Hf4AgGa (I422, tetragonal) was studied in r2SCAN meta-GGA, where its unit cell volume equals 240.8 Å³ and its number of atoms in the cell equals 12.
Within r2SCAN meta-GGA, GaAl5 (P-3m1, trigonal) is found to have a unit-cell volume (6 atoms) of 96.60 Å³.
Within r2SCAN meta-GGA, Lu5Te7 (C2/m, monoclinic) is found to have a cell volume V (24 atoms) of 732.2 Å³.
Within r²SCAN+rVV10, PaO2Cl (P-3m1) is found to have a unit-cell volume (8 atoms) of 141.6 Å³ and a volume per atom of 17.70 Å³.